DFT results

Crystal	Symmetry	System	Functional	Remark	Result
Na₇TaO₆	R3	-	DFT-HSE06	-	calculated min. direct gap 4.44 eV; calculated band gap including spin-orbit coupling 4.36 eV
Cs₂Ag₂TiS₄	P4₂/mcm	r2SCAN+rVV10 optimized structure	DD-r2SCANH with spin-orbit coupling	-	calculated min. direct gap 3.54 eV
Tb₃NTe₃	P2₁/c	-	r2SCAN+rVV10	4f levels left out	calculated min. direct gap 1.37 eV; calculated band gap including spin-orbit coupling 1.20 eV; calculated minimum direct band gap with spin-orbit coupling 1.20 eV
Bi2ZnZrO6	R3	-	DFT-HSE06	-	calculated min. direct gap 4.39 eV; calculated band gap including spin-orbit coupling 3.81 eV; calculated minimum direct band gap with spin-orbit coupling 3.94 eV
La₂MnO₅	P2₁/c	-	DFT-HSE06	-	calculated min. direct gap 2.80 eV
AgMg₂InS₄	Pmn2₁	-	DFT-HSE06	-	calculated min. direct gap 2.90 eV; density 3.49 g/cm^3; signed distance to the hull of all other phases (positive above) 7 meV atom⁻¹
Ba₂Cu₄USe₆	P2₁/c	-	DFT-r2SCAN	-	calculated min. direct gap 0.82 eV; calculated band gap including spin-orbit coupling 0.62 eV
LaBiO₄	C2/c	-	DFT-HSE06	-	calculated min. direct gap 2.47 eV; calculated band gap including spin-orbit coupling 2.49 eV